Simulation summary

At the r²SCAN+rVV10 level, BaSnS3 (Pnma) shows a compression modulus of 56 GPa.